Compound & Symmetry & Method & Remark & Result \\
\hline
MgZnCl$_4$ & C2/m, No. 12 & PET-OMAD-S+D3(BJ) (machine-learned potential) & - & volume of the unit cell 244.7 Å³; number of formula units Z 2 \\
V$_4$SiTe$_8$ & F$\bar{4}$3m, No. 216 & PBEsol & - & cell volume (Z = 4) 1239 Å³ \\
HfTaSeTe$_3$ & Pm, No. 6 & r2SCAN+rVV10 & - & cell volume V 165.1 Å³; number of atoms in the cell 6 \\
Tl$_2$CdSnSe$_4$ & I$\bar{4}$2m, No. 121 & r2SCAN & - & unit-cell volume 461.9 Å³; number of formula units Z 2 \\
F₉FeGaSr₂ & P2₁, monoclinic & PBE+U & - & volume of the unit cell (Z = 2) 378.3 Å³ \\
Sc5AuCu4 & P4/mmm & r2SCAN+D3(BJ) & - & conventional cell volume 170.7 Å³; number of atoms in the cell 10 \\
rock-salt CsCl & Fm$\bar{3}$m, No. 225 & PET-OMat-S+D3(BJ) (machine-learned potential) & - & unit cell volume (8 atoms) 339.7 Å³ \\
La$_3$Rh$_2$In$_3$ & C2/m, No. 12 & PET-OMAD-S (machine-learned potential) & - & unit-cell volume 401.3 Å³; number of atoms in the cell 16 \\
PNbO$_4$ & Cmcm, No. 63 & SevenNet-0 (machine-learned potential) & - & volume of the unit cell 277.7 Å³; number of atoms in the cell 24 \\
CsKAuBi & Ama2, No. 40 & PBEsol & - & conventional cell volume 620.2 Å³; number of atoms in the cell 16 \\
Ta$_7$Co$_8$AlGe$_8$ & F$\bar{4}$3m, No. 216 & r2SCAN & - & volume of the unit cell 1452 Å³; number of atoms in the cell 96 \\
Pd$_3$Si & Pm$\bar{3}$m, No. 221 & HISS & - & volume of the conventional unit cell (4 atoms) 56.08 Å³ \\
LiNbO3-type TiFeO$_3$ & - & SevenNet-0 (machine-learned potential) & - & unit cell volume (hexagonal axes) 325.7 Å³; number of formula units Z 6 \\
ordered Mg$_{0.5}$Zn$_{0.5}$Te & P3m1, No. 156 & TPSS & - & unit cell volume 126.8 Å³; number of atoms in the cell 4 \\
MoCu$_5$ & R32, No. 155 & HISS & doubtful & unit cell volume (hexagonal axes, Z = 3) 236.0 Å³ \\
Rb$_2$VBr$_5$ & I4mm, No. 107 & r2SCAN & - & volume of the unit cell (16 atoms) 585.4 Å³ \\
GeSe$_2$ & P$\bar{3}$m1, No. 164 & LDA & - & unit cell volume 64.81 Å³; number of formula units Z 1 \\
Sn$_4$Ge$_7$Si & P3m1, No. 156 & SOGGA & - & unit cell volume 310.6 Å³; number of atoms in the cell 12 \\
PtN$_2$ & Pa$\bar{3}$, No. 205 & N12 & - & volume of the conventional unit cell (Z = 4) 109.8 Å³; volume per atom 9.152 Å³ \\
Ti$_2$Re & P$\bar{3}$m1, No. 164 & r2SCAN & - & unit cell volume 46.80 Å³; number of atoms in the cell 3 \\
Cs2KMoCl6 & Fm-3m & AM05 & - & unit cell volume 1288 Å³; number of atoms in the cell 40 \\
bilayer Ruddlesden–Popper La$_3$Ni$_2$O$_7$ & Cmcm, No. 63 & r2SCAN & - & cell volume V 602.9 Å³; number of atoms in the cell 48 \\
Ba2SrLu4O9 & R32 & PBEsol & - & cell volume (hexagonal axes) 752.9 Å³; number of atoms in the cell 48 \\
Y3Co & Pnma & PBEsol & - & unit cell volume 395.2 Å³; number of atoms in the cell 16; volume per atom 24.70 Å³ \\